Calculated properties

Calculations on V₄Cu₃CaO₁₂ (#148) with r2SCAN+U yield an energy above hull of 14 meV/atom, a states at Fermi level of 0.06 per eV per atom, an unenhanced Sommerfeld coefficient of 2.6 mJ/(mol K²) and a density of 5.37 g/cm³.